Simulation summary

## Zr15VO32 (space group P1)
r2SCAN+U results
electron occupation of the 4d subshell per zirconium atom: 1.7
occupied Zr 4d band center relative to the valence band maximum: -4.21 eV
electron occupation of the 3d subshell per vanadium atom: 2.9
occupied V 3d band center relative to the valence band maximum: -3.20 eV
electron occupation of the 2p subshell per oxygen atom: 4.9
occupied O 2p band center relative to the valence band maximum: -3.24 eV

## K2LaPuS4 (space group P2/m)
r2SCAN+rVV10 results
electron occupation of the 5f subshell per plutonium atom: 5.3
occupied Pu 5f band center relative to the valence band maximum: -0.64 eV
electron occupation of the 3p subshell per sulfur atom: 4.8
occupied S 3p band center relative to the valence band maximum: -2.59 eV

## Y3IrAl3GeSi (space group P-6)
r²SCAN results
electron occupation of the 4s subshell per germanium atom: 1.3
EF-referenced center of mass of the occupied Ge 4s partial DOS: -9.22 eV
electron occupation of the 4p subshell per germanium atom: 3.1
EF-referenced center of mass of the occupied Ge 4p partial DOS: -3.02 eV
electron occupation of the 3p subshell per silicon atom: 3.1
EF-referenced center of mass of the occupied Si 3p partial DOS: -3.07 eV

## TlBa2(OH)7 (space group C2/c)
r²SCAN results
electron occupation of the 6s subshell per thallium atom: 0.8
occupied Tl 6s band center relative to the valence band maximum: -5.20 eV
electron occupation of the 6p subshell per thallium atom: 0.8
occupied Tl 6p band center relative to the valence band maximum: -2.96 eV
electron occupation of the 5p subshell per barium atom: 5.9
occupied Ba 5p band center relative to the valence band maximum: -10.13 eV

## Mo3RuBe8 (space group P3m1)
r²SCAN results
electron occupation of the 4d subshell per molybdenum atom: 5.1
EF-referenced center of mass of the occupied Mo 4d partial DOS: -2.70 eV
electron occupation of the 4d subshell per ruthenium atom: 7.1
EF-referenced center of mass of the occupied Ru 4d partial DOS: -3.27 eV

## Zr13Rh2 (space group P-1)
r²SCAN results
electron occupation of the 4d subshell per zirconium atom: 3.1
EF-referenced center of mass of the occupied Zr 4d partial DOS: -1.53 eV
electron occupation of the 4d subshell per rhodium atom: 8.3
EF-referenced center of mass of the occupied Rh 4d partial DOS: -3.19 eV

## Ho2O3 (space group P-3m1)
r²SCAN results
electron occupation of the 5d subshell per holmium atom: 1.2
occupied Ho 5d band center relative to the valence band maximum: -2.47 eV
electron occupation of the 2p subshell per oxygen atom: 4.9
occupied O 2p band center relative to the valence band maximum: -1.78 eV

## Na3Ca2MoO6 (space group C2/m)
r2SCAN+U results
electron occupation of the 4d subshell per molybdenum atom: 3.5
occupied Mo 4d band center relative to the valence band maximum: -4.62 eV
electron occupation of the 2p subshell per oxygen atom: 5.2
occupied O 2p band center relative to the valence band maximum: -3.07 eV

## Mn2RhSi (space group I-4m2)
r²SCAN results
electron occupation of the 3d subshell per manganese atom: 5.7
EF-referenced center of mass of the occupied Mn 3d partial DOS: -3.23 eV
electron occupation of the 4d subshell per rhodium atom: 8.4
EF-referenced center of mass of the occupied Rh 4d partial DOS: -3.41 eV
electron occupation of the 3p subshell per silicon atom: 3.2
EF-referenced center of mass of the occupied Si 3p partial DOS: -4.48 eV

## RbNp(SO4)2 (space group P21/c)
r2SCAN+U results
electron occupation of the 4p subshell per rubidium atom: 6.0
occupied Rb 4p band center relative to the valence band maximum: -10.15 eV
electron occupation of the 6d subshell per neptunium atom: 1.1
occupied Np 6d band center relative to the valence band maximum: -6.17 eV
electron occupation of the 5f subshell per neptunium atom: 4.2
occupied Np 5f band center relative to the valence band maximum: -0.12 eV

## CuAsTe (space group Pnma)
r²SCAN results
electron occupation of the 3d subshell per copper atom: 9.8
EF-referenced center of mass of the occupied Cu 3d partial DOS: -2.88 eV
electron occupation of the 4s subshell per arsenic atom: 1.8
EF-referenced center of mass of the occupied As 4s partial DOS: -11.55 eV
electron occupation of the 4p subshell per arsenic atom: 3.3
EF-referenced center of mass of the occupied As 4p partial DOS: -4.08 eV

## CsRb2K3Cl6 (space group C2/m)
r2SCAN+rVV10 results
electron occupation of the 3p subshell per chlorine atom: 5.8
occupied Cl 3p band center relative to the valence band maximum: -0.38 eV

## Ba2SrRhO6 (space group C2/m)
r²SCAN results
electron occupation of the 5p subshell per barium atom: 5.9
occupied Ba 5p band center relative to the valence band maximum: -10.84 eV
electron occupation of the 4d subshell per rhodium atom: 6.4
occupied Rh 4d band center relative to the valence band maximum: -4.63 eV
electron occupation of the 2p subshell per oxygen atom: 5.1
occupied O 2p band center relative to the valence band maximum: -1.68 eV

## SrTi4O8 (space group C2/m)
r2SCAN+U results
electron occupation of the 3d subshell per titanium atom: 2.0
occupied Ti 3d band center relative to the valence band maximum: -4.81 eV
electron occupation of the 2p subshell per oxygen atom: 5.0
occupied O 2p band center relative to the valence band maximum: -4.98 eV

## Bi3BO6 (space group Pnma)
r²SCAN results
electron occupation of the 2p subshell per oxygen atom: 5.0
occupied O 2p band center relative to the valence band maximum: -3.26 eV

## CuMg(SeO4)2 (space group P21/c)
r2SCAN+U results
electron occupation of the 3d subshell per copper atom: 9.2
occupied Cu 3d band center relative to the valence band maximum: -3.01 eV
electron occupation of the 4p subshell per selenium atom: 1.4
occupied Se 4p band center relative to the valence band maximum: -5.56 eV
electron occupation of the 2p subshell per oxygen atom: 5.0
occupied O 2p band center relative to the valence band maximum: -2.47 eV

## Li8TiO6 (space group P63cm)
r²SCAN results
electron occupation of the 3d subshell per titanium atom: 2.1
occupied Ti 3d band center relative to the valence band maximum: -3.02 eV
electron occupation of the 2p subshell per oxygen atom: 5.3
occupied O 2p band center relative to the valence band maximum: -1.73 eV

## Ca3Rh4Al12 (space group P63/mmc)
r²SCAN results
electron occupation of the 4d subshell per rhodium atom: 8.5
EF-referenced center of mass of the occupied Rh 4d partial DOS: -3.11 eV
electron occupation of the 3p subshell per aluminum atom: 2.3
EF-referenced center of mass of the occupied Al 3p partial DOS: -3.55 eV

## Ag3TaTe2Se2 (space group Cmm2)
r2SCAN+rVV10 results
electron occupation of the 4d subshell per silver atom: 9.8
occupied Ag 4d band center relative to the valence band maximum: -4.29 eV
electron occupation of the 5d subshell per tantalum atom: 3.9
occupied Ta 5d band center relative to the valence band maximum: -2.95 eV
electron occupation of the 5s subshell per tellurium atom: 1.8
occupied Te 5s band center relative to the valence band maximum: -11.26 eV

## Cs2NaCoF6 (space group C2/m)
r2SCAN+U results
electron occupation of the 5p subshell per cesium atom: 5.9
occupied Cs 5p band center relative to the valence band maximum: -4.95 eV
electron occupation of the 3d subshell per cobalt atom: 6.6
occupied Co 3d band center relative to the valence band maximum: -4.24 eV
electron occupation of the 2p subshell per fluorine atom: 5.7
occupied F 2p band center relative to the valence band maximum: -1.78 eV

## LaCo4Ga6 (space group P-6m2)
r²SCAN results
electron occupation of the 4s subshell per gallium atom: 1.1
EF-referenced center of mass of the occupied Ga 4s partial DOS: -6.55 eV
electron occupation of the 4p subshell per gallium atom: 2.2
EF-referenced center of mass of the occupied Ga 4p partial DOS: -3.80 eV

## TlBaScF6 (space group P312)
r²SCAN results
electron occupation of the 3d subshell per scandium atom: 1.0
occupied Sc 3d band center relative to the valence band maximum: -3.30 eV
electron occupation of the 2p subshell per fluorine atom: 5.7
occupied F 2p band center relative to the valence band maximum: -2.60 eV

## PdCuAuZn (space group F-43m)
r²SCAN results
electron occupation of the 3d subshell per zinc atom: 10
EF-referenced center of mass of the occupied Zn 3d partial DOS: -7.61 eV

## La2Ti2O5S2 (space group I4/mmm)
r²SCAN results
electron occupation of the 5d subshell per lanthanum atom: 1.5
occupied La 5d band center relative to the valence band maximum: -3.19 eV
electron occupation of the 4f subshell per lanthanum atom: 0.2
occupied La 4f band center relative to the valence band maximum: -1.88 eV
electron occupation of the 3d subshell per titanium atom: 2.0
occupied Ti 3d band center relative to the valence band maximum: -4.35 eV